{"formula": "Li2GaBS4", "sg": "I-4", "xc": "PBEsol", "cell volume [Å³]": 274.2, "number of formula units Z": 2}
{"formula": "Ni3Ga2Al", "sg": "P6/mmm, No. 191", "xc": "r2SCAN", "cell volume [Å³]": 82.74, "number of formula units Z": 1}